Simulation summary

HgO2 (mercury oxide) (C2/m)
functional: scattering in proportion to the density of states in r2SCAN with spin-orbit coupling
S (undoped, T = 600 K, τ⁻¹ ∝ DOS): -78 μV K⁻¹
thermoelectric power for 10²⁰ electrons/cm³ at 600 K assuming a relaxation time inversely proportional to the density of states: -149 μV K⁻¹
p-type Seebeck coefficient S (10²⁰ cm⁻³, 600 K, DOS-proportional scattering): 120 μV K⁻¹